DFT results

Task: estimate the r2SCAN result for the 155Gd Mössbauer spectrum of Gd6Co2Ga in Immm.
Answer: average Mössbauer isomer shift (IS) referenced to a source in a matrix of SmPd3 0.12 mm/s